Simulation summary

When a random alloy of Fe₂Mn₀.₇₅V₀.₂₅Al in I4/mmm is calculated with r²SCAN (remark: The cell didn't keep the structure that is given, since it was strained by 11%, so its values are those of a distorted form), the E_form is -0.12 eV per atom.

When Zn₁₇Pr₂ in R3̄m is calculated with r²SCAN, the E_form is -0.30 eV per atom.

We ran r²SCAN on Sn₂Rh₃Mg in Cmmm and found that its E_form is -0.54 eV per atom.

We ran r²SCAN on Ni₃Ge₂ in P6₃/m and found that its E_form is -0.24 eV per atom.

When calcite-type AlBO₃ is calculated with r²SCAN, the E_form is -2.96 eV per atom.

We ran rev-vdW-DF2 on C₄H₃OsO₄P in Cc (remark: doubtful: it includes the strain energy of another functional's geometry) and found that its E_form is -0.48 eV per atom.

We ran r²SCAN on Au₆AgCa₃Ge₄ in Imm2 and found that its E_form is -0.51 eV per atom.

We ran r²SCAN on In₂HfSc in Cmmm and found that its E_form is -0.39 eV per atom.